Within r²SCAN+rVV10, K2PbNpSe4 (space group P2/m) is found to have a spacing between the uppermost valence band and the next one of like spin of 0.23 eV.

the rubidium lithium vanadium iodide Rb2LiVI6 (space group C2/m, monoclinic) was studied in r²SCAN+U+rVV10, where its spacing between the uppermost valence band and the next one of like spin equals 0.03 eV.

Within r²SCAN+rVV10, the cesium gadolinium zinc telluride CsGdZnTe3 (space group Cmcm, orthorhombic) is found to have a spacing between the uppermost valence band and the next one of like spin of 0.09 eV.

the lead technetium iodide PbTcI6 (space group C2/m, monoclinic) was studied in r²SCAN+rVV10, where its spacing between the uppermost valence band and the next one of like spin equals 0.23 eV.

Ce(SO4)(OH) (space group P21/c, monoclinic) was studied in r²SCAN+U, where its spacing between the uppermost valence band and the next one of like spin equals 0.00 eV and its ΔE to VB top of opposite spin equals 2.43 eV.

the lanthanum molybdenum oxide La2Mo2O7 (space group Pnnm, orthorhombic) was studied in r²SCAN+U, where its spacing between the uppermost valence band and the next one of like spin equals 0.00 eV.

the strontium gadolinium silver telluride SrGdAgTe3 (space group Cmcm, orthorhombic) was studied in r²SCAN+rVV10, where its spacing between the uppermost valence band and the next one of like spin equals 0.00 eV.

NaLi3CrSbO6 (space group C2, monoclinic) was studied in r²SCAN+U, where its spacing between the uppermost valence band and the next one of like spin equals 0.06 eV.

MnSn2Se3 (space group Pnma) was studied in r²SCAN+rVV10, where its spacing between the uppermost valence band and the next one of like spin equals 0.00 eV.

the potassium lead cobalt chloride KPbCoCl5 (space group C2/c, monoclinic) was studied in r²SCAN+U+rVV10, where its spacing between the uppermost valence band and the next one of like spin equals 0.11 eV.

Np2O3Cl4 (space group P-1, triclinic) was studied in r²SCAN+rVV10, where its spacing between the uppermost valence band and the next one of like spin equals 0.00 eV.

Within r2SCAN, Pr3OsO7 (space group Cmcm) is found to have a spacing between the uppermost valence band and the next one of like spin of 0.00 eV.

Within r²SCAN+U, the barium manganese platinum oxide Ba2MnPtO6 (space group P-3m1, trigonal) is found to have a spacing between the uppermost valence band and the next one of like spin of 0.01 eV.

Within r²SCAN+U, CaV2(HPO4)(PO4)2 (space group P21/c) is found to have a spacing between the uppermost valence band and the next one of like spin of 0.00 eV.

Li2MnSiO4(CO3) (space group P21/m, monoclinic) was studied in r²SCAN+U, where its spacing between the uppermost valence band and the next one of like spin equals 0.13 eV.

the iron aluminum fluoride FeAl2F9 (space group P-3m1, trigonal) was studied in r²SCAN+U, where its spacing between the uppermost valence band and the next one of like spin equals 0.00 eV.

the thallium plutonium sulfide Tl2PuS3 (space group P21/m, monoclinic) was studied in r²SCAN+rVV10, where its spacing between the uppermost valence band and the next one of like spin equals 0.01 eV.

Within r²SCAN+rVV10, the thallium manganese neptunium sulfide Tl2MnNp2S6 (space group C2/m, monoclinic) is found to have a spacing between the uppermost valence band and the next one of like spin of 0.10 eV.

C14H12Cl2CuN4S2 (space group P21, monoclinic) was studied in r²SCAN+rVV10, where its spacing between the uppermost valence band and the next one of like spin equals 0.01 eV.

the strontium beryllium uranium sulfide Sr2BeUS5 (space group Cmc21, orthorhombic) was studied in r2SCAN, where its spacing between the uppermost valence band and the next one of like spin equals 0.00 eV.

Within r²SCAN+U, barium manganese tetrafluoride (BaMnF4) (space group I41/amd, tetragonal) is found to have a spacing between the uppermost valence band and the next one of like spin of 0.00 eV.

Within r²SCAN+U, the chromium uranium technetium oxide Cr2UTcO8 (space group Cmmm, orthorhombic) is found to have a spacing between the uppermost valence band and the next one of like spin of 0.56 eV.

the cesium potassium niobium fluoride CsKNbF6 (space group P-31c, trigonal) was studied in r2SCAN, where its spacing between the uppermost valence band and the next one of like spin equals 0.00 eV.

Ba3InRh2O9 (space group P63/mmc) was studied in r2SCAN, where its spacing between the uppermost valence band and the next one of like spin equals 0.00 eV.

the lanthanum copper titanium oxide La2CuTiO6 (space group P21/c, monoclinic) was studied in r2SCAN, where its spacing between the uppermost valence band and the next one of like spin equals 0.00 eV.

Na2Co(PO4)F (space group P63/m, hexagonal) was studied in r²SCAN+U, where its spacing between the uppermost valence band and the next one of like spin equals 0.00 eV.

double perovskite Ca2FeWO6 (space group P21/c, monoclinic) was studied in r²SCAN+U, where its spacing between the uppermost valence band and the next one of like spin equals 0.00 eV.

Within r²SCAN+rVV10, the thallium cerium plutonium sulfide Tl3Ce2PuS6 (space group C2/m, monoclinic) is found to have a spacing between the uppermost valence band and the next one of like spin of 0.01 eV and a ΔE to VB top of opposite spin of 1.17 eV.

Within r2SCAN, PdPtTeO6 (space group P-31c, trigonal) is found to have a spacing between the uppermost valence band and the next one of like spin of 0.00 eV.

the barium calcium neptunium oxide Ba2CaNpO6 (space group P21/c, monoclinic) was studied in r2SCAN, where its spacing between the uppermost valence band and the next one of like spin equals 0.00 eV and its ΔE to VB top of opposite spin equals 0.69 eV.

Within r2SCAN, the cesium rubidium ruthenium oxide Cs2RbRuO4 (space group C2, monoclinic) is found to have a spacing between the uppermost valence band and the next one of like spin of 0.13 eV.

gadolinium zirconate (Gd2Zr2O7) (space group C2/m, monoclinic) was studied in r2SCAN, where its spacing between the uppermost valence band and the next one of like spin equals 0.13 eV.